First-principles data

Ba2NiIrO6 in P-6m2 was studied in r2SCAN+U, where its conventional cell volume (Z = 2) equals 281.0 Å³.
monoclinic GaNaS in C2/m was studied in DFT-r2SCAN, where its unit cell volume equals 523.7 Å³ and its number of formula units Z equals 8.
Within DFT-r2SCAN, trigonal LiNaSe2 in P3m1 is found to have a conventional cell volume of 180.6 Å³ and a number of atoms in the cell of 8.
Within PBEsol+U, CsCl-type AgLi in Pm-3m is found to have a cell volume V of 29.79 Å³, a number of formula units Z of 1 and a volume per atom of 14.90 Å³.
TaPdRhAl in I4/mmm was studied in DFT-r2SCAN, where its unit cell volume equals 234.6 Å³ and its number of atoms in the cell equals 16.
Within DFT-r2SCAN, tetragonal SnPd4Sr2As3 in P-4m2 is found to have a volume of the conventional unit cell of 206.9 Å³, a number of formula units Z of 1 and a volume per atom of 20.69 Å³.
Within EAM (force field), orthorhombic Cu2PtTa in Pmmn is found to have a cell volume V of 107.9 Å³ and a number of formula units Z of 2.
rhombohedral Cr2Ta2O11 in R-3m was studied in PET-OMat-S+D3(BJ) (machine-learned potential), where its conventional cell volume (hexagonal axes, 45 atoms) equals 662.6 Å³.
monoclinic BiSb3Te6 in Pm was studied in PBE+D3(BJ), where its volume of the conventional unit cell equals 320.9 Å³ and its number of atoms in the cell equals 10.
Within BEEF-vdW, orthorhombic Ga2Ni2Y in Fddd is found to have a unit-cell volume (40 atoms) of 688.0 Å³.
tetragonal PdIrNi6 in P4/mmm was studied in DFT-r2SCAN, where its unit cell volume (Z = 1) equals 93.60 Å³.
Within DFT-r2SCAN, tetragonal Pt2K2B in I4cm is found to have a volume of the unit cell of 608.0 Å³ and a number of formula units Z of 4.
tetragonal AlSr2O3H in I4mm was studied in DFT-PBEsol, where its volume of the conventional unit cell equals 178.1 Å³ and its number of atoms in the cell equals 14.
CsMn(SCN)3 in P21/c was studied in r2SCAN+rVV10, where its unit-cell volume (44 atoms) equals 946.4 Å³ and its volume per atom equals 21.51 Å³.
Ni2AuGa in P4/mmm was studied in OFR2, where its unit cell volume (4 atoms) equals 51.00 Å³ and its volume per atom equals 12.75 Å³.
Within DFT (LDA), cubic NiTaSi in F-43m is found to have a unit cell volume (12 atoms) of 173.6 Å³.
Within DFT-r2SCAN, metacinnabar (mercuric sulfide) is found to have a cell volume V (8 atoms) of 210.4 Å³ and a volume per atom of 26.30 Å³.
Within DFT-r2SCAN, Rb3NbO4 in I4/mmm is found to have a volume of the unit cell (Z = 2) of 294.8 Å³.
tetragonal Ni2Pd3CoSi3 in I-4m2 was studied in DFT-PBEsol, where its unit cell volume equals 252.2 Å³ and its number of formula units Z equals 2.
Within DFT-r2SCAN, orthorhombic PtCoRuTa in Pmmm is found to have a volume of the unit cell of 55.87 Å³ and a number of formula units Z of 1.
trigonal CsGeBr2Cl in P3m1 was studied in r2SCAN+rVV10, where its volume of the unit cell equals 503.7 Å³ and its number of formula units Z equals 3.
hexagonal TiRaO3 in P63/mmc was studied in r2SCAN+rVV10, where its conventional cell volume equals 409.2 Å³ and its number of formula units Z equals 6.
Within SevenNet-l3i5 (machine-learned potential), tetragonal Pd2CaPAs in P4mm is found to have a cell volume V (5 atoms) of 91.84 Å³.
Within PET-OMat-S (machine-learned potential), In4SbAs3 in P-43m is found to have a cell volume of 250.8 Å³ and a number of formula units Z of 1.
monoclinic GeNbO3F in P21/c was studied in DFT-HSE06, where its volume of the conventional unit cell equals 343.4 Å³ and its number of formula units Z equals 4.
Within DFT-r2SCAN, rhombohedral Np3ULi3S8 in R-3m is found to have a conventional cell volume (hexagonal axes) of 1048 Å³, a number of atoms in the cell of 45 and a volume per atom of 23.29 Å³.
orthorhombic In4P3As in Amm2 was studied in DFT-PBEsol, where its unit-cell volume equals 415.0 Å³, its number of formula units Z equals 2 and its volume per atom equals 25.94 Å³.
Within DFT-HSE06, Ca2Ni2O5 in P4/mmm is found to have a unit-cell volume of 98.42 Å³ and a number of formula units Z of 1.
trigonal GaInPAs in P3m1 was studied in DFT-PBE, where its volume of the unit cell equals 202.9 Å³ and its number of formula units Z equals 2.
Within r2SCAN+rVV10, monoclinic HgTl2O2 in C2/m is found to have a unit-cell volume (10 atoms) of 208.4 Å³ and a volume per atom of 20.84 Å³.
W5Nb in P4/mmm was studied in DFT-r2SCAN, where its volume of the unit cell equals 97.49 Å³, its number of formula units Z equals 1 and its volume per atom equals 16.25 Å³.
monoclinic Mo3Ru in P21/m was studied in DFT-r2SCAN, where its cell volume (8 atoms) equals 122.8 Å³ and its volume per atom equals 15.35 Å³.